Simulation summary

DFT (r2SCAN) gives Ca2Au4Ga3 (C2/m, No. 12) a unit cell volume (18 atoms) of 355.0 Å³.

DFT (r2SCAN) predicts that CoInSn2 (Immm, No. 71) has a volume of the conventional unit cell of 345.6 Å³ and a number of formula units Z of 4.

CHGNet 0.3.0 (machine-learned potential) predicts that WAl5 (P6322) has a unit cell volume (12 atoms) of 187.2 Å³ and a volume per atom of 15.60 Å³.

DFT-PBE predicts that W2Ni3Os3 (Pmn2_1, No. 31) has a volume of the unit cell of 214.7 Å³ and a number of atoms in the cell of 16.

r²SCAN+SOC predicts that CsGeN (P4/nmm, No. 129) has a unit cell volume (Z = 2) of 201.7 Å³.

DFT-PBEsol gives Co2Pd2GeSi3 (Pm) a unit cell volume (8 atoms) of 105.5 Å³ and a volume per atom of 13.19 Å³.

DFT-PBEsol gives Ga6NAs5 (P3m1, No. 156) a unit cell volume (12 atoms) of 249.1 Å³ and a volume per atom of 20.76 Å³.

MACE-MPA-0 (machine-learned potential) predicts that Co4Ag (R-3m) has a volume of the unit cell (hexagonal axes) of 187.2 Å³ and a number of formula units Z of 3.

r²SCAN+rVV10 gives Tl2RaBr8 (C2/m, No. 12) a unit cell volume of 823.0 Å³ and a number of formula units Z of 2.

SevenNet-0 (machine-learned potential) predicts that Ba4CuAgSi6 (Fmm2, No. 42) has a unit cell volume of 1258 Å³, a number of atoms in the cell of 48 and a volume per atom of 26.22 Å³.

PET-OMat-S (machine-learned potential) predicts that Cs2TeCl4I2 (I4/mmm, No. 139) has a unit cell volume (18 atoms) of 729.0 Å³.

optB88-vdW predicts that LaInS2 (R-3m) has a unit cell volume (hexagonal axes) of 350.1 Å³ and a number of atoms in the cell of 12.

DFT (r2SCAN) predicts that NaSb(CO3)2 (R-3, No. 148) has a unit cell volume (hexagonal axes) of 362.4 Å³, a number of atoms in the cell of 30 and a volume per atom of 12.08 Å³.

DFT-PBEsol predicts that Ga6PAs5 (P3m1, No. 156) has a cell volume (Z = 1) of 266.7 Å³.

DFT (r2SCAN) gives Co2Pt3 (I4/mmm, No. 139) a unit cell volume of 137.5 Å³ and a number of formula units Z of 2.

DFT (r2SCAN) predicts that La2CdSe4 (I-42d, No. 122) has a cell volume (Z = 4) of 749.6 Å³.